| Compound | Symmetry | Theory | Remark | Result |
|---|---|---|---|---|
| AgPbMgCl₅ | C2/c, No. 15 | r²SCAN+rVV10 | - | barycentre of the filled part of the Cl 3p band referenced to the valence band edge E_v -2.71 eV |
| Rb₂ZnSe₂ | Ibam, No. 72 | r2SCAN | doubtful | orientationally averaged effective hole mass (harmonic average) 1.727 m₀ |